DFT results

Compound	Symmetry	Case	Functional	Remark	Result
NaBa3TaO6	R-3c	N on O's site	r²SCAN with HSE06 band edges	further charges may be stable	number of unpaired electrons (q = +3) 0.00; number of unpaired electrons (q = +2) 1; number of unpaired electrons (q = 0) 1; number of unpaired electrons (q = -1) 0.00
huntite-type neodymium gallium borate	-	boron vacancy (V_B), atomic position 9e: 0.44, 0, 0.5	r²SCAN with HSE06 band edges	-	number of unpaired electrons (q = +3) 0.00; number of unpaired electrons (q = +2) 1; number of unpaired electrons (q = +1) 0.00; number of unpaired electrons (q = 0) 1; number of unpaired electrons (q = -1) 0.00; number of unpaired electrons (q = -3) 0.00
MgSeO4 (magnesium selenate)	Pnma	magnesium self-interstitial (Mg_i)	r²SCAN with HSE06 band edges	further charges may be stable	number of unpaired electrons (q = +2) 0.00; number of unpaired electrons (q = +1) 1; number of unpaired electrons (q = 0) 0.00
Sc4In2O9	P-3c1	scandium vacancy (V_Sc), 4d site at (1/3, 2/3, 0.31)	r²SCAN with HSE06 band edges	-	number of unpaired electrons (q = +3) 0.00; number of unpaired electrons (q = +2) 1; number of unpaired electrons (q = +1) 2; number of unpaired electrons (q = -2) 1; number of unpaired electrons (q = -3) 0.00